DFT results

VNbC2 (space group I41/amd); BEEF-vdW; cell volume V: 163.9 Å³; number of formula units Z: 4
arsenopyrite-type RuSbTe (space group P2_1/c, #14); r2SCAN meta-GGA; unit-cell volume (Z = 4): 267.7 Å³
tetragonal Fe2GePY (space group I4mm, #107); DFT (PBEsol); unit cell volume (Z = 2): 145.0 Å³
monoclinic CaO5Te2 (space group P2_1/c, #14); r2SCAN+D3; volume of the conventional unit cell (32 atoms): 530.9 Å³
CoPSe (space group P21/c); PET-OMAD-S (machine-learned potential); conventional cell volume: 173.5 Å³; number of atoms in the cell: 12
tetragonal Al3Ru2 (space group I4/mmm, #139); MACE-MPA-0 (machine-learned potential); unit cell volume (Z = 2): 137.8 Å³
TiPdSi2 (space group Pmc21); r2SCAN meta-GGA; unit cell volume: 118.0 Å³; number of formula units Z: 2; volume per atom: 14.75 Å³
orthorhombic CrCs2Te2 (space group Ibam, #72); r2SCAN meta-GGA; unit cell volume (20 atoms): 885.4 Å³
orthorhombic AlB3N4 (space group Imm2, #44); PET-OMat-S+D3(BJ) (machine-learned potential); volume of the unit cell: 169.8 Å³; number of formula units Z: 2; volume per atom: 10.62 Å³
AlGaSn2Te2 (space group P2/m); rVV10; cell volume: 405.2 Å³; number of formula units Z: 2
monoclinic hexaindium heptasulfide (space group P2_1/m, #11); HSEsol; cell volume V: 586.0 Å³; number of formula units Z: 2; volume per atom: 22.54 Å³
calcite-type gallium borate (space group R-3c, #167); r2SCAN meta-GGA; volume of the conventional unit cell (hexagonal axes, 30 atoms): 257.1 Å³; volume per atom: 8.570 Å³
rhombohedral C2NbTi2 (space group R-3m, #166); PET-OMAD-S (machine-learned potential); volume of the unit cell (hexagonal axes, 15 atoms): 182.9 Å³; volume per atom: 12.19 Å³
orthorhombic Fe3Zn10 (space group Fmm2, #42); r2SCAN meta-GGA; volume of the unit cell (104 atoms): 1411 Å³; volume per atom: 13.57 Å³
monoclinic FMoO5V (space group Pm, #6); r2SCAN+rVV10; cell volume V: 95.52 Å³; number of formula units Z: 1; volume per atom: 11.94 Å³
monoclinic zirconium tetrabromide (space group P2/c, #13); DFT-LDA; conventional cell volume (10 atoms): 279.3 Å³
tetragonal AgNb2 (space group P4/nmm, #129); r2SCAN meta-GGA; volume of the conventional unit cell (Z = 2): 106.7 Å³; volume per atom: 17.79 Å³
Sr2SeS (space group P4/mmm); PET-OMAD-S+D3(BJ) (machine-learned potential); conventional cell volume (4 atoms): 108.4 Å³
tetragonal Ag2MnO2Se2Sr2 (space group I4/mmm, #139); r2SCAN meta-GGA; volume of the unit cell (18 atoms): 336.7 Å³
monoclinic AlCa3N3 (space group P2_1/c, #14); r2SCAN+rVV10; cell volume V (28 atoms): 403.8 Å³
rhombohedral Be12HgS13 (space group R3, #146); r2SCAN meta-GGA; unit cell volume (hexagonal axes, Z = 3): 1184 Å³; volume per atom: 15.18 Å³
trigonal CSi2 (space group P3m1, #156); RPBE; cell volume (Z = 2): 79.31 Å³
KSn2Sb2 (space group C2/m); r2SCAN+rVV10; cell volume V: 333.7 Å³; number of formula units Z: 2
monoclinic AsCdSbSn (space group Cm, #8); HISS; volume of the conventional unit cell (Z = 2): 248.9 Å³
CuNi3Sn3 (space group Cm); PET-OMat-S (machine-learned potential); unit-cell volume: 238.7 Å³; number of atoms in the cell: 14
L12 AgCu3 (space group Pm-3m, #221); OFR2; unit cell volume: 50.92 Å³; number of atoms in the cell: 4
tetragonal O9Pb2SnZr3 (space group P4/mmm, #123); DFT (PBEsol); unit-cell volume: 212.7 Å³; number of formula units Z: 1; volume per atom: 14.18 Å³
orthorhombic Si4TiZr (space group F222, #22); PET-OMAD-S (machine-learned potential); unit-cell volume: 362.0 Å³; number of formula units Z: 4; volume per atom: 15.08 Å³
HfTaTiO6 (space group Imm2); MACE-MPA-0 (machine-learned potential); unit-cell volume (Z = 2): 185.9 Å³; volume per atom: 10.33 Å³
MnPdI (space group R3m); r2SCAN+rVV10; unit cell volume (hexagonal axes, 9 atoms): 196.6 Å³
hexagonal CHfSeTi (space group P-6m2, #187); r2SCAN meta-GGA; cell volume: 117.4 Å³; number of atoms in the cell: 8; volume per atom: 14.68 Å³
orthorhombic Ba4O5Ru (space group Immm, #71); SCAN; unit cell volume (Z = 2): 381.2 Å³; volume per atom: 19.06 Å³